{"formula": "NaYF4", "sg": "P4/mmm", "xc": "GGA-PBEsol", "unit cell volume [Å³]": 78.08, "number of atoms in the cell": 6}
{"formula": "cubic Cs3SO4H", "sg": "P-43m, no. 215", "xc": "MACE-MPA-0 (machine-learned potential)", "volume of the conventional unit cell (Z = 1) [Å³]": 219.8}